{"compound": "non-crystalline Zr0.61Ta0.33Nb0.06Ox", "method": "r2SCAN+rVV10", "remark": "a learned potential made the glass; this method failed its lab check; its conductivities tend to be low", "thermal conductivity (Allen-Feldman, 300 K) [W/m-K]": 0.877, "α(300 K) [mm²/s]": 0.363}
{"compound": "amorphous Ta85Al15 oxide", "method": "r2SCAN+rVV10", "remark": "a learned potential made the glass; this method failed its lab check; its conductivities tend to be low", "thermal conductivity (Allen-Feldman, 300 K) [W/m-K]": 0.671, "α(300 K) [mm²/s]": 0.307}
{"compound": "non-crystalline Al0.73Si0.22Ba0.05Ox", "method": "r2SCAN+rVV10", "remark": "a learned potential made the glass; this method failed its lab check; its conductivities tend to be low", "thermal conductivity (Allen-Feldman, 300 K) [W/m-K]": 1.16, "α(300 K) [mm²/s]": 0.536}
{"compound": "amorphous Al82Si18 oxynitride with 50% N", "method": "r2SCAN+rVV10", "remark": "a learned potential made the glass; this method failed its lab check; its conductivities tend to be low", "thermal conductivity (Allen-Feldman, 300 K) [W/m-K]": 1.50, "α(300 K) [mm²/s]": 0.639}